In the lab, Ta2O5 (rhombic) shows a cohesive energy of 7.1745 eV per atom (0 K). r²SCAN gives Ta2O5 [Pbam] a cohesive energy with spin-orbit coupling of 7.15 eV/atom.
r²SCAN+rVV10 predicts that C6H14F4HfN2O2 [C2/c, no. 15] has a cohesive energy with spin-orbit coupling of 4.56 eV/atom.
r²SCAN gives IrSi3P2 [P1] a cohesive energy with spin-orbit coupling of 4.94 eV/atom.
r²SCAN predicts that KLiHfO3 [Cmcm, no. 63] has a cohesive energy with spin-orbit coupling of 5.67 eV/atom.